DFT results

compound, space group, method, result
C15 YIr2, Fd-3m, r²SCAN, unit cell volume 428.5 Å³; number of atoms in the cell 24
AgO, C2/c, PBEsol, unit cell volume (16 atoms) 234.7 Å³